| Crystal | Space group | Case | Functional | Remark | Result |
|---|---|---|---|---|---|
| PtAuNiGa | P4/mmm | 2 + 2 superlattice | optB88-vdW | doubtful | DOS near E_F (about ±0.4 eV) 0.717 states/eV per atom |
| K6FeF12 | R-3 | - | r²SCAN+U | - | ΔE_hull 45 meV/atom; mass density 2.47 g cm⁻³ |
| As3Sb4Se | Pm | (001) slab | r²SCAN+rVV10 | - | surface energy 0.29 J/m^2 |
| Pt-Cd-Ag compound Pt3CdAg | P2/m | - | hybrid DFT (HSE06) | - | theoretical electronic band gap 0.00 eV |
| Si(001) with an Ir2Si overlayer, with Bi segregated at the interface | - | - | r²SCAN with HSE06 band edges | this method failed its lab check | n-type Schottky barrier 0.55 eV; p-type Schottky barrier 0.57 eV |
| Na3Sc3TiTe8 | R-3m | - | r²SCAN+rVV10 | - | V_zz(Na) -0.143 ×10²¹ V/m²; Na-site field-gradient asymmetry parameter 0.10; magnitude of the Na quadrupole coupling constant 0.359 MHz; highest NQR transition frequency for Na 0.180 MHz; V_zz(Sc) -0.68 ×10²¹ V/m²; Sc-site field-gradient asymmetry parameter 0.11 |
| LaPt2Si2 (lanthanum platinum silicide) | P2_1/c | - | DFT (r2SCAN) | - | V_zz(La) -3.50 ×10²¹ V/m²; La-site field-gradient asymmetry parameter 0.91; magnitude of the La quadrupole coupling constant 17.4 MHz; highest NQR transition frequency for La 3.40 MHz |
| Cr-Ni-Rh compound Cr2NiRh2 | C2/m | - | DFT (r2SCAN) | - | mean-field ordering temperature 934 K; paramagnetic Curie–Weiss temperature -1280 K; total magnon bandwidth W_mag 241 meV |